{"compound": "V4CrSi3", "space_group": "I4/mcm", "method": "DFT-PBEsol", "unit cell volume [Å³]": 397.2, "number of atoms in the cell": 32}
{"compound": "hexagonal Ca5Ir3O12", "space_group": "P-62m", "method": "DFT-r2SCAN", "unit-cell volume (20 atoms) [Å³]": 244.8}
{"compound": "Cd2Ta2O7", "space_group": "Fd-3m", "method": "r2SCAN+rVV10", "unit cell volume (88 atoms) [Å³]": 1113, "volume per atom [Å³]": 12.65}
{"compound": "orthorhombic La3HgO2", "space_group": "Immm", "method": "DFT-r2SCAN", "conventional cell volume (12 atoms) [Å³]": 280.0}
{"compound": "orthorhombic Pd3In", "space_group": "Pmmn", "method": "DFT (LDA)", "unit cell volume (8 atoms) [Å³]": 121.6}
{"compound": "monoclinic Al3GaS4Se2", "space_group": "Cm", "method": "r2SCAN-L", "unit-cell volume [Å³]": 486.4, "number of formula units Z": 2}
{"compound": "rhombohedral Pb5SnZnSe7", "space_group": "R3m", "method": "vdW-DF-C09", "cell volume V (hexagonal axes, 42 atoms) [Å³]": 1140}
{"compound": "δ-Pd2Al3", "method": "EAM (force field)", "unit cell volume (Z = 1) [Å³]": 88.49, "volume per atom [Å³]": 17.70}
{"compound": "trigonal IrTeI", "space_group": "P3m1", "method": "r2SCAN+D4", "volume of the unit cell (3 atoms) [Å³]": 84.63}
{"compound": "tetragonal BeAl2Te4", "space_group": "I-4", "method": "DFT-PBEsol", "unit cell volume [Å³]": 393.5, "number of atoms in the cell": 14}
{"compound": "rhombohedral PbSn4Te5", "space_group": "R-3m", "method": "r2SCAN+rVV10", "volume of the conventional unit cell (hexagonal axes, Z = 3) [Å³]": 966.3}
{"compound": "rhombohedral KLiTa2O6", "space_group": "R3", "method": "MACE-MPA-0+D3(BJ) (machine-learned potential)", "cell volume V (hexagonal axes) [Å³]": 372.2, "number of formula units Z": 3}